Computed values

formula	symmetry	method	spin polarisation at Fermi level [%]
CuZnRhO4	Imma	r2SCAN+U	100
Y12MgCo6	Im-3	r2SCAN	-7